Computed values

Ho2InGe2 (P4/mbm, #127) was studied in DFT (r2SCAN), where its energy above the convex hull equals 5 meV/atom, its DOS(EF) equals 0.44 per eV per atom, its band value of the electronic specific heat coefficient equals 5.20 mJ/(mol K²) and its theoretical density equals 8.79 g/cc.
SrLaMgIn (F-43m, #216) was studied in DFT (r2SCAN), where its energy above the convex hull equals 55 meV/atom, its cohesion energy equals 2.82 eV per atom, its DOS(EF) equals 0.55 per eV per atom, its band value of the electronic specific heat coefficient equals 5.20 mJ/(mol K²) and its theoretical density equals 4.66 g/cc.
VMoTeSe3 (P3m1, #156) was studied in r2SCAN+rVV10, where its energy above the convex hull equals 79 meV/atom, its cohesion energy equals 4.27 eV per atom, its DOS(EF) equals 0.12 per eV per atom, its band value of the electronic specific heat coefficient equals 1.74 mJ/(mol K²), its theoretical density equals 6.50 g/cc and its formation energy E_f calculated with spin–orbit coupling (SOC) equals -0.671 eV per atom.
Within DFT (r2SCAN), YAgAuIn (F-43m) is found to have an energy above the convex hull of 46 meV/atom, a cohesion energy of 3.81 eV per atom, a DOS(EF) of 0.34 per eV per atom, a band value of the electronic specific heat coefficient of 3.20 mJ/(mol K²), a theoretical density of 10.09 g/cc and a formation energy E_f calculated with spin–orbit coupling (SOC) of -0.613 eV per atom.
Within DFT (r2SCAN), Zr3Ir2Cu (Cmmm, #65) is found to have an energy above the convex hull of 96 meV/atom, a cohesion energy of 6.52 eV per atom, a DOS(EF) of 0.63 per eV per atom, a band value of the electronic specific heat coefficient of 8.88 mJ/(mol K²), a theoretical density of 11.3 g/cc and a formation energy E_f calculated with spin–orbit coupling (SOC) of -0.650 eV per atom.
Within DFT (r2SCAN), ZrFeGa5 (P4/mmm, #123) is found to have an energy above the convex hull of 5 meV/atom, a cohesion energy of 3.85 eV per atom, a DOS(EF) of 0.36 per eV per atom, a band value of the electronic specific heat coefficient of 5.88 mJ/(mol K²) and a theoretical density of 7.28 g/cc.
Hg6As2BrCl2 (P-1, #2) was studied in r2SCAN+rVV10, where its energy above the convex hull equals 92 meV/atom, its cohesion energy equals 1.62 eV per atom, its DOS(EF) equals 0.07 per eV per atom, its band value of the electronic specific heat coefficient equals 1.8 mJ/(mol K²), its theoretical density equals 8.26 g/cc and its formation energy E_f calculated with spin–orbit coupling (SOC) equals -0.278 eV per atom.
Within DFT (r2SCAN), CrPdAu2 (P4/mmm, #123) is found to have an energy above the convex hull of 0.0 meV/atom, a cohesion energy of 3.76 eV per atom, a DOS(EF) of 0.39 per eV per atom, a band value of the electronic specific heat coefficient of 3.72 mJ/(mol K²), a theoretical density of 14.06 g/cc and a formation energy E_f calculated with spin–orbit coupling (SOC) of -0.163 eV per atom.
Within r2SCAN+rVV10, La4SiTeS2 (P2/m, #10) is found to have an energy above the convex hull of 48 meV/atom, a cohesion energy of 5.69 eV per atom, a DOS(EF) of 0.39 per eV per atom, a band value of the electronic specific heat coefficient of 7.28 mJ/(mol K²), a theoretical density of 5.61 g/cc and a formation energy E_f calculated with spin–orbit coupling (SOC) of -1.893 eV per atom.
Within DFT (r2SCAN), Hf3MnFe2 (P4/mmm, #123) is found to have an energy above the convex hull of 86 meV/atom, a cohesion energy of 5.36 eV per atom, a DOS(EF) of 0.67 per eV per atom, a band value of the electronic specific heat coefficient of 9.42 mJ/(mol K²), a theoretical density of 12.12 g/cc and a formation energy E_f calculated with spin–orbit coupling (SOC) of -0.102 eV per atom.
Ta7W (R-3m, #166) was studied in DFT (r2SCAN), where its energy above the convex hull equals 17 meV/atom, its cohesion energy equals 7.98 eV per atom, its DOS(EF) equals 1.12 per eV per atom, its band value of the electronic specific heat coefficient equals 21.20 mJ/(mol K²), its theoretical density equals 16.98 g/cc and its formation energy E_f calculated with spin–orbit coupling (SOC) equals -0.019 eV per atom.
Within DFT (r2SCAN), YPdGa (P-62m, #189) is found to have an energy above the convex hull of 29 meV/atom, a cohesion energy of 4.60 eV per atom, a DOS(EF) of 0.71 per eV per atom, a band value of the electronic specific heat coefficient of 5.01 mJ/(mol K²) and a theoretical density of 7.49 g/cc.
Cu2(SeH)Se (C2/m, #12) was studied in r2SCAN+rVV10, where its energy above the convex hull equals 31 meV/atom, its cohesion energy equals 3.32 eV per atom, its DOS(EF) equals 0.46 per eV per atom, its band value of the electronic specific heat coefficient equals 5.45 mJ/(mol K²) and its theoretical density equals 5.58 g/cc.
Within DFT (r2SCAN), hcp elemental erbium (Er) is found to have an energy above the convex hull of 0.0 meV/atom, a DOS(EF) of 0.85 per eV per atom, a band value of the electronic specific heat coefficient of 2.01 mJ/(mol K²), a theoretical density of 8.92 g/cc and a total magnetization excluding 4f moments of 0.59 μB per formula unit. Experimentally, it has a Sommerfeld coefficient of 8.7 mJ/(mol K²) and a density of 9.07 g/cm³ (hcp).
Hf5ZnSb3 (P63/mcm, #193) was studied in DFT (r2SCAN), where its energy above the convex hull equals 0.0 meV/atom, its cohesion energy equals 5.11 eV per atom, its DOS(EF) equals 0.41 per eV per atom, its band value of the electronic specific heat coefficient equals 8.64 mJ/(mol K²), its theoretical density equals 12.05 g/cc and its formation energy E_f calculated with spin–orbit coupling (SOC) equals -0.569 eV per atom.
LaScMgSn2 (I-4m2, #119) was studied in DFT (r2SCAN), where its energy above the convex hull equals 64 meV/atom, its cohesion energy equals 3.91 eV per atom, its DOS(EF) equals 0.37 per eV per atom, its band value of the electronic specific heat coefficient equals 4.30 mJ/(mol K²), its theoretical density equals 5.45 g/cc and its formation energy E_f calculated with spin–orbit coupling (SOC) equals -0.674 eV per atom.
Within DFT (r2SCAN), Mg2Ag6Ga (P42/mnm, #136) is found to have an energy above the convex hull of 2 meV/atom, a cohesion energy of 2.72 eV per atom, a DOS(EF) of 0.23 per eV per atom, a band value of the electronic specific heat coefficient of 4.95 mJ/(mol K²) and a theoretical density of 8.22 g/cc.
Within DFT (r2SCAN), InNp2F8 (C2/m, #12) is found to have an energy above the convex hull of 82 meV/atom, a cohesion energy of 5.32 eV per atom, a DOS(EF) of 0.77 per eV per atom, a band value of the electronic specific heat coefficient of 20.0 mJ/(mol K²), a theoretical density of 7.07 g/cc and a formation energy E_f calculated with spin–orbit coupling (SOC) of -3.645 eV per atom.
Ag2Zn5Ga4 (C2/m) was studied in DFT (r2SCAN), where its energy above the convex hull equals 117 meV/atom, its cohesion energy equals 2.13 eV per atom, its DOS(EF) equals 0.30 per eV per atom, its band value of the electronic specific heat coefficient equals 7.9 mJ/(mol K²) and its theoretical density equals 7.33 g/cc.
Within DFT (r2SCAN), SrZnGe (P-6m2, #187) is found to have an energy above the convex hull of 30 meV/atom, a cohesion energy of 2.98 eV per atom, a DOS(EF) of 0.34 per eV per atom, a band value of the electronic specific heat coefficient of 2.37 mJ/(mol K²) and a theoretical density of 5.07 g/cc.
Within r2SCAN+rVV10, RbCuScTe3 (Cmcm) is found to have an energy above the convex hull of 9 meV/atom, a cohesion energy of 3.78 eV per atom, a DOS(EF) of 0.40 per eV per atom, a band value of the electronic specific heat coefficient of 5.64 mJ/(mol K²), a theoretical density of 5.27 g/cc and a formation energy E_f calculated with spin–orbit coupling (SOC) of -1.000 eV per atom.
Within DFT (r2SCAN), Nb4CrSi3 (I4/mcm, #140) is found to have an energy above the convex hull of 0.0 meV/atom, a cohesion energy of 6.04 eV per atom, a DOS(EF) of 0.40 per eV per atom, a band value of the electronic specific heat coefficient of 7.60 mJ/(mol K²) and a theoretical density of 6.89 g/cc.
Within DFT (r2SCAN), VMoNi6 (Pmm2, #25) is found to have an energy above the convex hull of 5 meV/atom, a cohesion energy of 4.91 eV per atom, a DOS(EF) of 0.75 per eV per atom, a band value of the electronic specific heat coefficient of 14.08 mJ/(mol K²) and a theoretical density of 9.24 g/cc.
Within DFT (r2SCAN), Sr3Au2Zn9 (Immm, #71) is found to have an energy above the convex hull of 78 meV/atom, a cohesion energy of 2.14 eV per atom, a DOS(EF) of 0.34 per eV per atom, a band value of the electronic specific heat coefficient of 11.2 mJ/(mol K²), a theoretical density of 7.38 g/cc and a formation energy E_f calculated with spin–orbit coupling (SOC) of -0.330 eV per atom.